First-principles data

Within r2SCAN, CaGaP (space group Pnma) is found to have an absorption cross section per unit volume of a small sphere in water from 400 to 700 nm of 7.8 μm²/μm³ and an absorption cross section per unit volume of a small sphere in water from 700 to 1350 nm of 4.6 μm²/μm³.